DFT results

When FeIn3Pt12 (P4/mmm, #123) is calculated with r²SCAN + spin-orbit coupling, the spin magnetization is 0.22 T.
We ran AM05 on Al4GaP5 (R3m, #160) (in the GaAl4As5 lattice) and found that its calculated E_g (direct) is 1.601 eV.
We ran LDA on GaHfMg2 (P4/mmm, #123) (remark: doubtful: it includes the strain energy of another functional's geometry) and found that its ΔE_f is -0.2 eV atom⁻¹.
When Mo2Ni3O11Te (C2/m, #12) (T = 300 K) is calculated with r²SCAN+U, the wavenumber below which vibrational modes carry 50% of the heat current is 56 cm-1 and the wavenumber below which vibrational modes carry 90% of the heat current is 120 cm-1.